formula; symmetry; theory; remark; result
LaPdInGa2; No. 119; SevenNet-l3i5 (machine-learned potential); -; "unit cell volume 213.9 Å³; number of formula units Z 2"
ZrIrCuIn; No. 216; PBEsol; -; "unit cell volume 266.2 Å³; number of formula units Z 4"
LaV2Al20; No. 227; B3LYP; -; "unit cell volume 3148 Å³; number of atoms in the cell 184; volume per atom 17.11 Å³"
K3Cd2Cl7; No. 139; PBEsol; -; "unit cell volume (Z = 2) 680.0 Å³; volume per atom 28.33 Å³"
hexagonal-diamond germanium; No. 194; BLYP; -; unit cell volume (4 atoms) 103.4 Å³
Ti4MnPd3; No. 123; r²SCAN; -; "unit cell volume 119.6 Å³; number of atoms in the cell 8"
GeCr2O4; No. 227; PBE; not the ground state; unit cell volume (Z = 8) 654.3 Å³
Ta2W3Ge; No. 166; HSE06; -; unit cell volume (hexagonal axes, 18 atoms) 300.2 Å³
Zr2SOH2Br2; Pm; MACE-MPA-0+D3(BJ) (machine-learned potential); -; unit cell volume (Z = 1) 135.2 Å³
TiNb; Fd-3m; LDA; -; "unit cell volume 264.1 Å³; number of formula units Z 8; volume per atom 16.50 Å³"
LaAlTa2O8; C2; MACE-MPA-0 (machine-learned potential); -; "unit cell volume 325.2 Å³; number of atoms in the cell 24"
C10H6B2F4N4; C2/m; rVV10; -; "unit cell volume 535.6 Å³; number of formula units Z 2"